When Li4MgTe3 in P-43m is calculated with r2SCAN+rVV10, the unit cell volume is 227.2 Å³, the number of atoms in the cell is 8 and the volume per atom is 28.40 Å³. When Ge4Si5Sn in Imm2 is calculated with HSE, the unit cell volume is 448.1 Å³ and the number of formula units Z is 2. We ran GGA-PBEsol on Al3C5Ti3 in P63/mmc and found that its unit cell volume (22 atoms) is 231.4 Å³ and its volume per atom is 10.52 Å³. When Ag4AlCd4Ga3Se6Te6 in P1 is calculated with r²SCAN, the unit cell volume (24 atoms) is 695.3 Å³. When AlCa3N3 in P4/mmm is calculated with SG4, the unit cell volume (7 atoms) is 111.0 Å³. When As2B3P in Cc is calculated with r²SCAN, the unit cell volume (Z = 4) is 311.5 Å³. When CuIrPt2 in Pmmm is calculated with PET-OMat-S (machine-learned potential), the unit cell volume (4 atoms) is 57.96 Å³. We ran r²SCAN on Al8Cu3PtRu4 in Amm2 and found that its unit cell volume is 424.3 Å³, its number of formula units Z is 2 and its volume per atom is 13.26 Å³. When AgBiMg in P4/nmm is calculated with GGA-PBEsol, the unit cell volume is 138.6 Å³ and the number of formula units Z is 2. We ran LDA on AlBCu2Se4 in I-4 and found that its unit cell volume is 293.3 Å³ and its number of formula units Z is 2. We ran PET-OMat-S (machine-learned potential) on AsPdSc in Pnma and found that its unit cell volume is 207.9 Å³ and its number of atoms in the cell is 12. We ran GGA-PBEsol on Ta2NbAl9 in Fmmm and found that its unit cell volume (48 atoms) is 756.6 Å³. When 3R-zirconium(II) chloride is calculated with HSE06+D3, the unit cell volume (hexagonal axes, Z = 3) is 183.1 Å³. When Na2GeMoN4 in I-4 is calculated with MACE-MPA-0 (machine-learned potential), the unit cell volume is 239.1 Å³, the number of formula units Z is 2 and the volume per atom is 14.95 Å³. We ran r²SCAN on Ga3K in I-4m2 and found that its unit cell volume (24 atoms) is 570.0 Å³ and its volume per atom is 23.75 Å³. We ran r²SCAN on CaPt in P63/mmc and found that its unit cell volume is 96.28 Å³, its number of atoms in the cell is 4 and its volume per atom is 24.07 Å³.